First-principles data

Formula & Symmetry & Functional & Result \\
\hline
BaMoSbO6 & P312 & r²SCAN & volume of the conventional unit cell (9 atoms) 140.9 Å³ \\
KScVO4F & Pna21 & r²SCAN & volume of the conventional unit cell (Z = 8) 1055 Å³ \\
zinc tin arsenide (ZnSnAs2) & P-4m2 & optB88-vdW & volume of the conventional unit cell 107.0 Å³; number of atoms in the cell 4 \\
lanthanum nickel silver antimonide (La2Ni3AgSb4) & P-4m2 & r²SCAN & volume of the conventional unit cell (Z = 1) 213.5 Å³ \\
manganese nickel antimonide (Mn2NiSb2) & P-6m2 & r²SCAN & volume of the conventional unit cell 90.75 Å³; number of atoms in the cell 5 \\
Ta2MoSi2C5 & P3m1 & GGA-PBEsol & volume of the conventional unit cell 244.5 Å³; number of atoms in the cell 20 \\
L12 PtAu3 & - & HSE12s & volume of the conventional unit cell (Z = 1) 67.67 Å³ \\
Hf3V intermetallic & Cmcm & r²SCAN & volume of the conventional unit cell (Z = 4) 330.2 Å³ \\
Ba3Bi4 intermetallic & Fdd2 & r2SCAN+rVV10 & volume of the conventional unit cell (56 atoms) 2325 Å³ \\
calcium nickel silicide (CaNi2Si) & P63/mmc & r²SCAN & volume of the conventional unit cell (Z = 2) 133.6 Å³; volume per atom 16.70 Å³ \\
lanthanum bismuth selenide (La3BiSe6) & Pnnm & r2SCANh & volume of the conventional unit cell (40 atoms) 1134 Å³ \\
zirconium copper phosphide (Zr3CuP) & Cmcm & GGA-PBEsol & volume of the conventional unit cell 379.4 Å³; number of atoms in the cell 20 \\
bismuth sulfide (Bi2S3) & R-3m & PBE+D3 & volume of the conventional unit cell (hexagonal axes, 15 atoms) 390.9 Å³; volume per atom 26.06 Å³ \\
3R-CaGe2 & - & MACE-MPA-0 (machine-learned potential) & volume of the conventional unit cell (hexagonal axes) 216.4 Å³; number of atoms in the cell 9 \\
ordered Mg0.5Zn0.5Se & Pmn21 & SCAN+rVV10 & volume of the conventional unit cell (8 atoms) 177.7 Å³ \\
Cu2Al2TeS3 & C2 & r²SCAN & volume of the conventional unit cell 325.0 Å³; number of formula units Z 2 \\
Cu2ZnHfO4 & P-3m1 & GGA-PBE & volume of the conventional unit cell (8 atoms) 104.5 Å³ \\
Sn2Ge5Pb & R3m & PET-MAD-S 1.6 (machine-learned potential) & volume of the conventional unit cell (hexagonal axes, 24 atoms) 682.2 Å³ \\
SrB6 & Pm-3m & revPBE & volume of the conventional unit cell (Z = 1) 75.18 Å³ \\
Li7Ca2CuN4 & Imm2 & r²SCAN & volume of the conventional unit cell 354.5 Å³; number of atoms in the cell 28 \\
Sc2CoNi5B4 & Cmmm & r2SCAN+rVV10 & volume of the conventional unit cell 244.3 Å³; number of atoms in the cell 24 \\
AgPt2Ga intermetallic & I4/mmm & PET-OMat-S (machine-learned potential) & volume of the conventional unit cell 126.2 Å³; number of formula units Z 2 \\
rubidium silver mercury sulfide (RbAgHgS2) & I-4m2 & mBEEF & volume of the conventional unit cell 262.4 Å³; number of atoms in the cell 10 \\
Li3Cd intermetallic & Fm-3m & r²SCAN & volume of the conventional unit cell (16 atoms) 294.0 Å³ \\
copper silicide (Cu2Si) & Cmcm & LDA & volume of the conventional unit cell 138.8 Å³; number of atoms in the cell 12 \\
chromium molybdenum nitride (Cr2MoN3) & P-3m1 & SevenNet-0 (machine-learned potential) & volume of the conventional unit cell 54.68 Å³; number of formula units Z 1; volume per atom 9.113 Å³ \\
gallium fluoride (GaF2) & Pc & r2SCAN+D4 & volume of the conventional unit cell 175.3 Å³; number of formula units Z 4 \\
L12 TiZn3 & Pm-3m & GGA-PBEsol & volume of the conventional unit cell 57.35 Å³; number of atoms in the cell 4 \\
Nb3Ni3Si2B & P-62m & r²SCAN & volume of the conventional unit cell (Z = 1) 114.2 Å³ \\
XeCl2 & I4/mmm & HSE06+D3 & volume of the conventional unit cell 305.9 Å³; number of formula units Z 2 \\
cubic BaRuO3 & - & GGA-PBE & volume of the conventional unit cell (Z = 1) 66.58 Å³ \\
ReWCr10 intermetallic & P-1 & HSE & volume of the conventional unit cell 142.7 Å³; number of atoms in the cell 12 \\